## GaAl$_{5}$NP$_{3}$As$_{2}$ [Pm, #6]
SCAN0 results
calculated band gap: 1.8 eV

## AgSbOSe [P4/nmm, #129]
r2SCAN results
distance to the next valence band: 0.82 eV